First-principles data

SnPu2Cl8 [C2/m] | r2SCAN+rVV10 | electron occupation of the 6d subshell per plutonium atom: 1.8 | electron occupation of the 5f subshell per plutonium atom: 5.2 | VBM-referenced center of mass of the occupied Pu 5f partial DOS: -0.77 eV | electron occupation of the 5s subshell per tin atom: 2.0 | VBM-referenced center of mass of the occupied Sn 5s partial DOS: -5.33 eV | electron occupation of the 5p subshell per tin atom: 1.3